DFT results

- BaAg2Te2 (space group P-3m1): DFT (PBEsol) (remark: without LO-TO splitting) highest-frequency Γ mode without LO–TO splitting 124 cm-1
- V5Ti3O16 (space group Cm, no. 8): r²SCAN+U (remark: has imaginary modes; without LO-TO splitting) highest-frequency Γ mode without LO–TO splitting 724 cm-1
- InLaF4 (space group C2/c, no. 15): HSE06 hybrid DFT (remark: without LO-TO splitting) highest-frequency Γ mode without LO–TO splitting 493 cm-1
- NaBaSeF (space group P4/nmm, no. 129): SevenNet-0 (machine-learned potential) (remark: without LO-TO splitting) highest-frequency Γ mode without LO–TO splitting 275 cm-1